Computed values

Calculations on PuZnRa₂O₆ in Fm3̄m, #225 with r2SCAN meta-GGA yield a volume of the unit cell (40 atoms) of 604.8 Å³ and a volume per atom of 15.12 Å³.

With r2SCAN+rVV10, we obtain for TiInMn₂Te₅ in Cmcm, #63 a conventional cell volume of 957.6 Å³ and a number of atoms in the cell of 36.

Calculations on CoGaF₆ in R3̄, #148 with CHGNet 0.3.0 (machine-learned potential) yield a volume of the unit cell (hexagonal axes) of 298.5 Å³ and a number of formula units Z of 3.

With r2SCAN meta-GGA, we obtain for MnHf₂Mg in P4/mmm, #123 a conventional cell volume of 74.52 Å³, a number of atoms in the cell of 4 and a volume per atom of 18.63 Å³.

With DFT-LDA, we obtain for LiHF2 in R-3m a unit cell volume (hexagonal axes) of 94.68 Å³, a number of atoms in the cell of 12 and a volume per atom of 7.890 Å³.

Calculations on Pt₂FeCr in C2/m, #12 with DFT (PBEsol) yield a unit-cell volume of 420.9 Å³ and a number of atoms in the cell of 32.

With r2SCAN+rVV10, we obtain for Rb₃SbTe₄ in P1, #1 a cell volume of 325.0 Å³ and a number of formula units Z of 1.

Calculations on Ga₃AlRh₄Y₂ in Amm2, #38 with HSE06 hybrid DFT yield a unit cell volume (20 atoms) of 353.4 Å³ and a volume per atom of 17.67 Å³.

With HSE06 hybrid DFT, we obtain for CuBe4Te3SeI in P1 a cell volume (10 atoms) of 222.5 Å³.

With DFT (PBEsol), we obtain for Rb2PbCd2Te4 in C2/m a volume of the conventional unit cell of 643.6 Å³ and a number of atoms in the cell of 18.

With r2SCAN meta-GGA, we obtain for Pt₅Pd in P3̄m1, #164 a cell volume (12 atoms) of 182.8 Å³.

Calculations on alpha-germanium telluride in R3m, #160 with rev-vdW-DF2 yield a unit-cell volume (hexagonal axes) of 165.5 Å³ and a number of atoms in the cell of 6.

With r2SCAN meta-GGA, we obtain for GeZrO₃ in Amm2, #38 a unit cell volume (Z = 2) of 141.8 Å³.

Calculations on Sn₃As₂SeS₅ in P1, #1 with PET-OMAD-S (machine-learned potential) yield a volume of the unit cell (Z = 1) of 273.7 Å³ and a volume per atom of 24.88 Å³.

Calculations on TeI₂ (tellurium diiodide) in P4₂/mnm, #136 with PET-OMat-S+D3(BJ) (machine-learned potential) yield a unit cell volume of 286.7 Å³ and a number of formula units Z of 2.

Calculations on CuPtWTi in P4mm, #99 with DFT (PBEsol) yield a unit cell volume of 57.78 Å³ and a number of atoms in the cell of 4.

With RPBE, we obtain for Cu (copper) in Fm3̄m, #225 a unit cell volume of 49.63 Å³, a number of atoms in the cell of 4 and a volume per atom of 12.41 Å³.

Calculations on V₃TaO₈ in Amm2, #38 with MACE-MPA-0 (machine-learned potential) yield a volume of the conventional unit cell of 315.4 Å³, a number of atoms in the cell of 24 and a volume per atom of 13.14 Å³.

With GFN1-xTB (tight binding), we obtain for MoWTi₂S₈ in P3m1, #156 (remark: doubtful: it relaxed to a cell whose proportions differ from the given one's by over 8%) a unit cell volume of 205.5 Å³ and a number of atoms in the cell of 12.

With r2SCAN meta-GGA, we obtain for V₂S₃ (vanadium(III) sulfide) in R3̄c, #167 a volume of the conventional unit cell (hexagonal axes, 30 atoms) of 466.6 Å³ and a volume per atom of 15.55 Å³.

With SG4, we obtain for AuInSc₂Se₄ in P2/m, #10 a volume of the unit cell (8 atoms) of 179.2 Å³.

Calculations on Ni₂TiCa in P4/mmm, #123 with r2SCAN meta-GGA yield a unit cell volume (Z = 1) of 65.06 Å³.

With DFT (PBEsol), we obtain for B2 RuV in Pm3̄m, #221 a unit cell volume of 26.22 Å³ and a number of formula units Z of 1.

With r2SCAN meta-GGA, we obtain for Al₂Pt₂La in I4/mmm, #139 a unit cell volume (Z = 2) of 196.9 Å³.